Computed values

* C10H14CdN4O4 in P-1: r2SCAN+rVV10 frequency of the highest phonon mode 3269 cm^-1, average phonon frequency 1104 cm^-1, Debye temperature from the mean phonon frequency 2117 K, width of the largest phonon bandgap 1412 cm^-1, zero-point energy correction 205.2 meV atom⁻¹, isochoric specific heat capacity (298 K) 0.882 J/g·K
* BaO3 in Aea2: r²SCAN frequency of the highest phonon mode 916 cm^-1, average phonon frequency 305 cm^-1, Debye temperature from the mean phonon frequency 586 K, width of the largest phonon bandgap 190 cm^-1, zero-point energy correction 56.8 meV atom⁻¹, isochoric specific heat capacity (298 K) 0.434 J/g·K
* β-K2SO4-type cesium selenate in Pnma: r²SCAN frequency of the highest phonon mode 892 cm^-1, highest LO phonon frequency at Γ 892 cm^-1, average phonon frequency 293 cm^-1, Debye temperature from the mean phonon frequency 562 K, width of the largest phonon bandgap 403 cm^-1, zero-point energy correction 54.5 meV atom⁻¹
* hcp zinc: r²SCAN frequency of the highest phonon mode 222 cm^-1, average phonon frequency 125 cm^-1, Debye temperature from the mean phonon frequency 239 K, width of the largest phonon bandgap 0 cm^-1, zero-point energy correction 23.2 meV atom⁻¹, isochoric specific heat capacity (298 K) 0.369 J/g·K; vs experimental value: Debye temperature = 235 K (representative value)
* MgSn(BO3)2 in R-3: r²SCAN frequency of the highest phonon mode 1412 cm^-1, highest LO phonon frequency at Γ 1412 cm^-1, average phonon frequency 555 cm^-1, Debye temperature from the mean phonon frequency 1065 K, width of the largest phonon bandgap 287 cm^-1, zero-point energy correction 103.2 meV atom⁻¹
* Ba2YBiO6 in C2/m: r²SCAN frequency of the highest phonon mode 691 cm^-1, average phonon frequency 265 cm^-1, Debye temperature from the mean phonon frequency 509 K, width of the largest phonon bandgap 108 cm^-1, zero-point energy correction 49.3 meV atom⁻¹, isochoric specific heat capacity (298 K) 0.316 J/g·K
* Cu2Ga2Te3Se in C2: r2SCAN+rVV10 frequency of the highest phonon mode 238 cm^-1, highest LO phonon frequency at Γ 238 cm^-1, average phonon frequency 139 cm^-1, Debye temperature from the mean phonon frequency 267 K, width of the largest phonon bandgap 13 cm^-1, zero-point energy correction 25.8 meV atom⁻¹
* NiRuTeO6 in P-31c: r2SCAN+U (remark: has imaginary modes; may be too low, without LO-TO splitting) frequency of the highest phonon mode 697 cm^-1
* Sr2BiFeO6 in P21/c: r2SCAN+U frequency of the highest phonon mode 663 cm^-1, average phonon frequency 284 cm^-1, Debye temperature from the mean phonon frequency 545 K, width of the largest phonon bandgap 43 cm^-1, zero-point energy correction 52.8 meV atom⁻¹, isochoric specific heat capacity (298 K) 0.389 J/g·K
* CsGdS2 in P63/mmc: r2SCAN+rVV10 frequency of the highest phonon mode 286 cm^-1, average phonon frequency 150 cm^-1, Debye temperature from the mean phonon frequency 287 K, width of the largest phonon bandgap 30 cm^-1, zero-point energy correction 27.8 meV atom⁻¹, isochoric specific heat capacity (298 K) 0.267 J/g·K
* Cs2MnTiSe4 in Fddd: r2SCAN+rVV10 frequency of the highest phonon mode 373 cm^-1, highest LO phonon frequency at Γ 373 cm^-1, average phonon frequency 131 cm^-1, Debye temperature from the mean phonon frequency 252 K, width of the largest phonon bandgap 72 cm^-1, zero-point energy correction 24.4 meV atom⁻¹
* SNAS (Sr3Al3NbSi2O14): r²SCAN frequency of the highest phonon mode 1049 cm^-1, highest LO phonon frequency at Γ 1049 cm^-1, average phonon frequency 432 cm^-1, Debye temperature from the mean phonon frequency 829 K, width of the largest phonon bandgap 27 cm^-1, zero-point energy correction 80.3 meV atom⁻¹